Simulation summary

| formula | theory | remark | result |
|---|---|---|---|
| amorphous lanthanum-nickel-phosphorus (50 at.% La, 44 at.% Ni and 6 at.% P) | r2SCAN meta-GGA | a learned potential made the glass; this method failed its lab check | κ_total(100 K) 1.43 W/m-K; κ_total(150 K) 2.03 W/m-K; κ_total(200 K) 2.61 W/m-K; κ_total(250 K) 3.20 W/m-K; κ_total(400 K) 4.97 W/m-K; κ_total(500 K) 6.16 W/m-K |
| amorphous Ni60N22Si9W9 | r2SCAN meta-GGA | a learned potential made the glass; this method failed its lab check | κ_total(600 K) 8.53 W/m-K |
| amorphous Zr7Cu3 | r2SCAN meta-GGA | a learned potential made the glass; this method failed its lab check | κ_total(100 K) 2.04 W/m-K; κ_total(150 K) 2.87 W/m-K; κ_total(200 K) 3.67 W/m-K; κ_total(250 K) 4.45 W/m-K; κ_total(400 K) 6.79 W/m-K; κ_total(500 K) 8.37 W/m-K |
| amorphous Ca60Al20Ga20 | r2SCAN meta-GGA | a learned potential made the glass; this method failed its lab check | κ_total(600 K) 5.90 W/m-K |
| amorphous tantalum-nitrogen (67 at.% Ta and 33 at.% N) | r2SCAN meta-GGA | a learned potential made the glass; some cells are partly ordered; this method failed its lab check | κ_total(100 K) 1.50 W/m-K; κ_total(150 K) 2.09 W/m-K; κ_total(200 K) 2.66 W/m-K; κ_total(250 K) 3.23 W/m-K; κ_total(400 K) 4.96 W/m-K; κ_total(500 K) 6.14 W/m-K |